Simulation summary

G0W0@r2SCAN predicts that TiSnMoO7 (P21/m) has a computed band gap by G0W0 of 3.65 eV. In experiments on GeSe2 (amorphous, glass), the optical gap is 2.24 eV (approximate). G0W0@r2SCAN predicts that GeSe2 (Fdd2, no. 43) (against: water) has a computed band gap by G0W0 of 2.92 eV. As measured, SnSe2 (CdI2 type, P-3m1) has a band gap of 1.03 eV (single crystal, 77 K, indirect, forbidden transitions, phonon energy ignored, optical absorption edge). G0W0@r2SCAN gives SnSe2 (Fdd2, no. 43) a computed band gap by G0W0 of 2.80 eV.